Simulation summary

## Cl$_{6}$PbSi (P312)
PBEsol+D3 results
cell volume V (Z = 1): 223.2 Å³

## AgCo$_{2}$Cu (Cm)
EAM (force field) results
cell volume V: 419.5 Å³
number of atoms in the cell: 32

## SrPtAs2 (Cmcm)
DFT (PBEsol) results
cell volume V: 345.7 Å³
number of formula units Z: 4

## NbO$_{10}$PTa$_{2}$ (Amm2)
DFT (PBE) results
cell volume V (28 atoms): 436.3 Å³
volume per atom: 15.58 Å³

## La4GeC4 (Cc)
DFT (PBEsol) results
cell volume V (36 atoms): 690.5 Å³

## WMoSi4 (C2/m)
PET-OMAD-S (machine-learned potential) results
cell volume V (12 atoms): 159.9 Å³

## CuKNpS$_{3}$ (Cmcm)
r2SCAN meta-GGA results
cell volume V (Z = 4): 571.2 Å³
volume per atom: 23.80 Å³

## AgF$_{2}$Rb (Cmcm)
r2SCAN meta-GGA results
cell volume V (32 atoms): 604.5 Å³